Q: What does r²SCAN give for HfZr$_2$Fe in Cmc2$_1$?
A: The conventional cell volume (Z = 4) is 314.2 Å³.

Q: What does SevenNet-0 (machine-learned potential) give for RuNiGeSi in Pm?
A: The volume of the conventional unit cell (8 atoms) is 109.9 Å³.

Q: What does r²SCAN give for strontium scandate in Pnma?
A: The unit cell volume is 348.9 Å³ and the number of formula units Z is 4.

Q: What does optB88-vdW give for AuAlTe2 in I-42d?
A: The conventional cell volume is 498.7 Å³ and the number of formula units Z is 4.

Task: estimate the r²SCAN+rVV10 result for Ca$_2$MgSb$_2$ in P2$_1$/c.
Answer: volume of the unit cell 595.4 Å³, number of atoms in the cell 20 and volume per atom 29.77 Å³

Task: estimate the r²SCAN result for SrPd$_2$SiP in I4mm.
Answer: unit-cell volume (10 atoms) 179.6 Å³

Q: What does HSE give for titanium sesquisulfide in Immm?
A: The cell volume (Z = 2) is 169.9 Å³.

Task: estimate the r²SCAN result for RbNb2WRe3Te6 in Pm.
Answer: unit cell volume 395.8 Å³ and number of formula units Z 1

Task: estimate the vdW-DF3-opt2 result for SrSnZnSb$_2$ in Cmc2$_1$.
Answer: unit cell volume 580.5 Å³ and number of atoms in the cell 20

Task: estimate the HSE result for HfPtPdAg in I$\bar{4}$m2.
Answer: volume of the unit cell 132.4 Å³, number of atoms in the cell 8 and volume per atom 16.55 Å³

Q: What does HSE give for Cs$_2$LaAgI$_6$ in P$\bar{3}$m1?
A: The conventional cell volume is 471.0 Å³, the number of atoms in the cell is 10 and the volume per atom is 47.10 Å³.

Q: What does r²SCAN give for SrCoSc$_2$S$_6$ in P6$_3$/mcm?
A: The unit-cell volume is 489.6 Å³ and the number of atoms in the cell is 20.